{"formula": "Li2C2O2N8·4H2O", "sg": "P-1", "xc": "r2SCAN+rVV10", "F_vib(50 K) [meV per atom]": 176, "F_vib(100 K) [meV per atom]": 175, "F_vib(200 K) [meV per atom]": 169, "F_vib(298 K) [meV per atom]": 159, "F_vib(600 K) [meV per atom]": 103, "F_vib(1000 K) [meV per atom]": -12}
{"formula": "SbTe5", "sg": "P2/m", "xc": "r2SCAN+rVV10", "L*": 92, "redness (a*)": 0.00, "b*": 1, "C*ab": 1}
{"formula": "VMnIrZn", "sg": "F-43m", "xc": "DFT (r2SCAN)", "reflectivity at 450 nm [%]": 50, "reflectivity at 550 nm [%]": 51, "reflectivity at 633 nm [%]": 46, "reflectivity at 650 nm [%]": 46}
{"formula": "Y5Ru2O12", "sg": "C2/m", "xc": "DFT (r2SCAN)", "B0 [GPa]": 167}
{"formula": "CsLiZn2H6", "sg": "C2/c", "xc": "DFT (r2SCAN)", "electron band mass [m_e]": 0.50}
{"formula": "Hf2SeS3", "sg": "P-3m1", "case": "electrons", "xc": "HSE06 + spin-orbit coupling", "maximum PF/τ at room temperature with a Seebeck coefficient of at least 100 μV/K in magnitude [×10¹⁰ W/(m K² s)]": 3.8}
{"formula": "BaEu2PtO5", "sg": "P-4b2", "xc": "DFT (r2SCAN)", "real part of the dielectric function at 633 nm": 4.8, "imaginary relative permittivity (2nk) at 633 nm": 0.63}
{"formula": "Na2Ca3PaSe6", "sg": "C2/m", "xc": "r2SCAN+rVV10", "abs(m_spin) on Pa (SOC) [μ_B]": 0.90, "total spin moment M_spin with spin–orbit coupling (SOC) [μB per formula unit]": 0.94}
{"formula": "O-Zr glass (33.3 at.% Zr, balance O)", "case": "point defect C_i, mean of the individual site values", "xc": "hybrid DFT (HSE06)", "remark": "this method failed its lab check; a learned potential made the glass", "effective correlation energy U_eff at q = +3 [eV]": -1.30, "effective correlation energy U_eff at q = +2 [eV]": 1.46, "effective correlation energy U_eff at q = +1 [eV]": -0.35, "effective correlation energy U_eff at q = 0 [eV]": 0.31, "effective correlation energy U_eff at q = -1 [eV]": -0.26, "effective correlation energy U_eff at q = -2 [eV]": 1.22}
{"formula": "Cu3PS4", "sg": "Pmn21", "case": "Zn on Cu's site, site 2a at 0 0.15 0", "xc": "r2SCAN with HSE06 band edges", "(0/+1) CTL above the VBM [eV]": 1.69, "(0/+1) CTL below the CBM [eV]": 0.55, "(-1/0) CTL above the VBM [eV]": 1.82, "(-1/0) CTL below the CBM [eV]": 0.43}
{"formula": "TmTl3", "sg": "Pm-3m", "xc": "DFT (r2SCAN)", "unscreened free-electron (Drude) plasma energy [eV]": 6.79, "lowest plasmon energy ħω_pl [eV]": 10.82, "quasi-static Q_LSPR (−ε1/ε2) at 633 nm": 1.3, "solar absorptance of an opaque sample [%]": 22, "luminous transmittance of a 10 nm thick film [%]": 25, "mean imaginary part of the interband dielectric function from 800 to 2500 nm": 50}
{"formula": "InGeSbO6", "sg": "P42nm", "xc": "DFT (r2SCAN)", "highest polar longitudinal optical phonon frequency [1/cm]": 791}
{"formula": "Eu2Y3S6", "sg": "C2/m", "xc": "hybrid DFT (HSE06)", "calculated E_gap [eV]": 0.00}
{"formula": "Rb2KYF6", "sg": "P21/c", "xc": "DFT (r2SCAN)", "electron effective mass at 7° from the normal to the ab plane [m_e]": 0.54, "conduction-band effective mass normal to that direction [m_e]": 0.55}
{"formula": "SrScPd2", "sg": "P4/mmm", "xc": "DFT (r2SCAN)", "Sc 3d orbital occupancy per atom": 1.7, "normalized first moment of the occupied Sc 3d projected density of states about EF [eV]": -2.45, "Pd 4d orbital occupancy per atom": 9.5, "normalized first moment of the occupied Pd 4d projected density of states about EF [eV]": -3.22}
{"formula": "YAgCuPb", "sg": "F-43m", "xc": "WC", "elastic stiffness coefficient c44 [GPa]": 43.17, "VRH Poisson's ratio": 0.380}